Simulation summary

r²SCAN predicts that Ni₂FeSe₄ (C2/m, monoclinic) has an electron occupation of the 3d subshell per nickel atom of 8.6, a DOS-weighted average of E − E_F over occupied Ni 3d states of -2.58 eV, an electron occupation of the 3d subshell per iron atom of 6.4, a DOS-weighted average of E − E_F over occupied Fe 3d states of -3.73 eV, an electron occupation of the 4p subshell per selenium atom of 4.6 and a DOS-weighted average of E − E_F over occupied Se 4p states of -3.71 eV.
r²SCAN+rVV10 predicts that SrZrAs2 (R-3m) has a g(E_F) of 0.11 per eV per atom.
r²SCAN+rVV10 with HSE06 band edges predicts that the Zr₃O (0001) (R3̄c)/Mg₂PN₃ (100) (Cmc2₁) interface (remark: this method failed a lab check: a barrier's change between two metals on one substrate) has an n-SBH of 2.44 eV and a p-SBH of 2.71 eV.
r²SCAN+rVV10 gives Ca₃Cu₂Zn₂Bi₄ (P3̄m1, trigonal) a Fermi-level density of states g(E_F) in the presence of SOC of 0.03 per eV per atom.